DFT results

crystal  space group  system  method  electronic heat capacity coefficient γ [mJ/(mol K²)]
CrW$_3$  Fm$\bar{3}$m  -  PBEsol+DMFT  5.964
Rh$_3$YB$_2$  P6/mmm  -  PBEsol+DMFT  5.670
NiCo$_3$Mo$_2$  P$\bar{6}$m2  -  PBEsol+DMFT  43.014
Fe$_3$Ti  Pm$\bar{3}$m  -  PBEsol+DMFT  49.88
GaHgZnV  Amm2  -  PBEsol+DMFT  9.064
Co$_6$Ti$_4$ScMg  I4/mmm  at p = 15 GPa  PBEsol+DMFT  35.30
PdHBr6  C2/m  -  PBEsol+DMFT  11.536
V2Al3  C2/m  -  PBEsol+DMFT  5.545